Computed values

Mg4AgAu5 (P4/mmm)
functional: r2SCAN meta-GGA
E_form: -0.5 eV atom⁻¹

Ga2SnBr6 (R3)
functional: r²SCAN+rVV10
E_form: -0.8 eV atom⁻¹